Calculated properties

* C₁₀H₂₂MgN₄O₁₆P₄ in P1̄, no. 2: r²SCAN+SOC SOC-induced valence-band spin splitting 0.00 meV, valence-band spin-splitting strength αv 0.00 eV Å, SOC-induced conduction-band spin splitting 0.00 meV, SOC-induced spin-splitting parameter α (conduction band) 0.00 eV Å
* Ce-Pt-Al compound CePtAl₅ in P4/mmm, no. 123: r2SCAN meta-GGA net magnetic moment μ 0.0 μB per atom
* Hf₃Si₂ (hafnium silicide) in P4/mbm, no. 127: GGA-PBEsol DOS near EF (about ±0.4 eV) 0.652 states/eV per atom
* BaP₂O₄H₄ in Ccce, no. 68, -1% uniaxial strain along [001]: rev-vdW-DF2 hole eff. mass (directional harmonic avg.) 1.510 m₀, total energy per atom referenced to zero strain 0.259 meV atom⁻¹, uniaxial tensile stress (negative in compression) -0.449 GPa
* CaMgB₁₄ (calcium magnesium boride) in Imma, no. 74, vacancy on the B sublattice (V_B), site 8h at 0 0.14 0.38, in the growth that favours it most: r²SCAN with HSE06 band edges formation energy E_f of the defect with charge +3 for a Fermi level at the top of the valence band 1.89 eV, formation energy E_f of the defect with charge +2 for a Fermi level at the top of the valence band 2.20 eV, formation energy E_f of the defect with charge +1 for a Fermi level at the top of the valence band 2.87 eV, formation energy E_f of the defect with charge 0 for a Fermi level at the top of the valence band 3.92 eV, formation energy E_f of the defect with charge -1 for a Fermi level at the top of the valence band 5.37 eV, formation energy E_f of the defect with charge -2 for a Fermi level at the top of the valence band 6.97 eV
* KCuF6 in R-3: HSE06 hybrid DFT G_VRH 5.42 GPa, E_Hill 14.28 GPa, elastic constant C11 18.71 GPa, elastic constant C12 7.48 GPa, elastic constant C13 8.11 GPa, elastic constant C33 37.85 GPa
* Zr2Cr2CN3 in Imm2, spins alternating (001) planes: TM net magnetic moment μ 0.0 μB per atom
* titanite-type AlCaSiO₄F, vacancy on the Si sublattice (V_Si), in the growth that favours it most: r²SCAN with HSE06 band edges formation energy E_f of the defect with charge +2 for a Fermi level at the top of the valence band 2.90 eV, formation energy E_f of the defect with charge +1 for a Fermi level at the top of the valence band 4.79 eV, formation energy E_f of the defect with charge 0 for a Fermi level at the top of the valence band 7.26 eV, formation energy E_f of the defect with charge -1 for a Fermi level at the top of the valence band 10.13 eV
* AgGa₅Se₈ (silver gallium selenide) in C2, no. 5: r2SCAN meta-GGA effective hole mass 14° away from the [101] direction 0.63 m₀, effective hole mass 13° away from the [101̄] direction 1.1 m₀, hole eff. mass (b direction) 1.4 m₀
* ScNiGe₂ (scandium nickel germanide) in Immm, no. 71: r2SCAN meta-GGA bulk modulus B0 119 GPa
* C₆H₈Ag₂N₄O₆S in P1̄, no. 2: r²SCAN+rVV10 energy above hull (E_hull) 294 meV atom⁻¹, energy of cohesion 4.49 eV/atom, crystal density 2.89 g/cm³
* Mg₅MnSb₄ (magnesium manganese antimonide) in P3m1, no. 156: r²SCAN+rVV10 effective mass of electrons in the (001) plane 0.43 m₀, electron m* (∥ c) 0.36 m₀